First-principles data

According to the RPA on formation and cohesion (on PBEsol's orbitals), rhombohedral KIO3 has a formation energy by the RPA of -0.97 eV per atom and a cohesive energy by the RPA of 2.78 eV per atom. In the lab, KIO3 (P1) shows a formation enthalpy of -1.04 eV/atom (298 K).